DFT results

formula & symmetry & case & method & remark & result \\
\hline
Ni2RuSe4 & P-1 & - & r2SCAN & - & reflectance (450 nm) 45 %; reflectance (550 nm) 48 %; reflectance (633 nm) 52 %; reflectance (650 nm) 52 % \\
Pbam Ru$_5$Si$_3$(110) with a P$\bar{6}$m2 NbN(10$\bar{1}$1) overlayer & - & - & r2SCAN+rVV10 & - & work of separation 4.70 J/m²; shortest distance across 2.13 Å; contact potential -1.01 eV \\
Sm$_2$TlTe & Fm$\bar{3}$m, No. 225 & (110)-oriented surface & r2SCAN & - & work function 3.52 eV \\
Sc$_2$Y & I4/mmm, No. 139 & - & optB88-vdW & - & volume 26.6 Å³ per atom \\
Zr$_2$VMn$_3$ & P6$_3$/mmc, No. 194 & double counting: fixed, bands: r2scan, kelvin: 600 & r2SCAN+DMFT at 600 K with a fixed double counting & - & magnetic ions' share of the states at the poorer edge of the gap by DMFT, taken as 0 if there is no gap or a wide band sets it 0.00 % \\
CrBON & Pmc2$_1$, No. 26 & - & r2SCAN & - & energy of formation -1.16 eV per atom \\
I4/mmm Sr$_2$TiO$_4$(001) with a Fm$\bar{3}$m LiF(100) overlayer & - & - & r2SCAN+rVV10 & - & work of separation 0.694 J/m²; shortest distance across 1.93 Å; interface dipole 0.744 eV \\
Nb$_3$Mo$_2$Ir & Cmmm, No. 65 & - & r2SCAN & - & field gradient Vzz (Mo) -3.95 ×10²¹ V/m²; field gradient's asymmetry (Mo) 0.04; quadrupole coupling size (Mo) 2.10 MHz; highest NQR line (Mo) 0.630 MHz \\
LaCu$_2$GaAl & P4/nmm, No. 129 & - & r2SCAN & - & colour CIELAB (L*) 78; colour CIELAB (a*) 5; colour CIELAB (b*) 2; colour CIELAB (C*) 5 \\
Ag$_4$CuAu$_3$Sb$_4$ & I$\bar{4}$2m, No. 121 & - & PBEsol & - & bulk modulus 94 GPa \\
Sc$_2$VTe$_4$ & Cm, No. 8 & - & r2SCAN+rVV10 & - & elastic constant (C44) 33.4 GPa; elastic constant (C55) 31.9 GPa; elastic constant (C66) 31.3 GPa; elastic constant (C15) -5.3 GPa; elastic constant (C25) 5.9 GPa; elastic constant (C35) 9.2 GPa \\
Ba$_2$MgO$_3$ & C2/c, No. 15 & - & r2SCAN + SOC & - & valence spin splitting 0.00 meV; valence spin splitting coefficient α 0.00 eV Å; conduction spin splitting 0.00 meV; conduction spin splitting coefficient α 0.00 eV Å \\
PdTeI & P4$_2$/mmc, No. 131 & - & r2SCAN+rVV10 & - & plasma frequency 4.03 eV; rms Fermi velocity 7.85 ×10⁵ m/s; resistivity times mean free path 25.6 ×10⁻¹⁶ Ω m²; lowest plasma frequency 1.25 eV; highest plasma frequency 6.76 eV; resistivity times mean free path along best axis 9.75 ×10⁻¹⁶ Ω m² \\
FrGaGe & P$\bar{6}$m2, No. 187 & - & r2SCAN & - & field gradient's asymmetry (Ge) 0.00 \\
Fd-3m Si(100) on I-43m Li3NbO4(100) & - & - & r2SCAN+rVV10 with HSE06 band edges & - & valence offset (film less substrate) 4.19 eV; conduction offset (film less substrate) -0.18 eV \\
Ca$_2$Al$_2$Sn$_2$O$_9$ & Pbcn, No. 60 & V$_\text{Al}$ defect, under the most favorable growth conditions for the defect & r2SCAN with HSE06 band edges & further charges may be stable & formation energy with Fermi level at valence band top (charge +3) 1.59 eV; formation energy with Fermi level at valence band top (charge +2) 2.41 eV; formation energy with Fermi level at valence band top (charge +1) 3.82 eV; formation energy with Fermi level at valence band top (charge 0) 5.60 eV; formation energy with Fermi level at valence band top (charge -1) 8.33 eV; formation energy with Fermi level at valence band top (charge -2) 10.91 eV \\
BaCaPb & Pnma, No. 62 & - & HSE06 & - & calculated band gap 0.60 eV \\
GaAs$_{1-x}$Sb$_x$ (x = 0.4375)/In$_x$Al$_{1-x}$As (x = 0.1875) heterostructure on InP(110) & - & - & HSE06 + SOC & - & electron barrier from the first layer into the second 0.400 eV; hole barrier from the first layer into the second 0.732 eV; calculated first layer's gap 0.653 eV; calculated second layer's gap 1.784 eV \\
LuYO$_2$(O$_2$) & Cm, No. 8 & - & an optimally tuned hybrid (PBE-based, with a spin-orbit correction) & - & calculated excess of the least direct gap over the band gap, by the optimally tuned hybrid 0.16 eV \\
Rb$_3$La$_2$InO$_6$ & C2/m, No. 12 & - & r2SCAN & - & mean electron mass 0.46 electron masses \\
TaMoCN & Cm, No. 8 & - & r2SCAN & - & density 11.85 g/cm³; cohesive energy 7.20 eV/atom; states at Fermi level 0.118 per eV per atom \\
Rb$_2$AgYbCl$_6$ & Fm$\bar{3}$m, No. 225 & - & r2SCAN+rVV10 & - & mean Bader basin volume (Rb) 30.3 Å³; mean Bader basin volume (Ag) 17.6 Å³; mean Bader basin volume (Yb) 13.5 Å³; mean Bader basin volume (Cl) 32.3 Å³ \\
KNb$_{13}$O$_{33}$ & C2/m, No. 12 & - & r2SCAN & - & nearest neighbours (Nb–O) 1.77 Å; nearest neighbours (K–O) 2.65 Å \\
Au$_2$CuSi & P4/mmm, No. 123 & - & vdW-DF3-opt1 & - & energy of formation 0.07 eV per atom \\